Computed values

compound, method, result
"GaSb grown in a hydrogen ambient (10^−1 bar, 400 °C, anion share 1) with Zn at a doping level of 10^19.38 cm⁻³ and given a post-growth anneal at 400 °C", our DFT code (r2SCAN), log10 of the holes per cm³ 19.38; acceptor level 0.0106 eV; log10 of the compensating charge per cm³ 12.26; supersaturation -0.605 eV
"WS2, doped with 10^20.7 cm⁻³ Nb, grown at 800 °C with anion share 0.9", our DFT code (r2SCAN), log10 of the holes per cm³ 20.70; supersaturation 0.0183 eV
"as-grown Ge:Al (Al concentration 10^19.95 cm⁻³, growth at 700 °C)", VASP (PBEsol), log10 of the holes per cm³ 19.95; acceptor level 0.00692 eV; supersaturation -0.430 eV
"GaAs grown in a hydrogen ambient (10^−1 bar, 900 °C, anion share 0.65) with Zn at a doping level of 10^19.9 cm⁻³ and given a post-growth anneal at 400 °C", VASP (PBEsol with hybrid band edges), log10 of the holes per cm³ 19.89; acceptor level 0.0223 eV; log10 of the solubility per cm³ 20.34; supersaturation -0.173 eV